Computed values

r2SCAN+rVV10 gives Bi₂O₂(C₄O₄) (C2/m) an elastic constant (C46) of 13.3 GPa.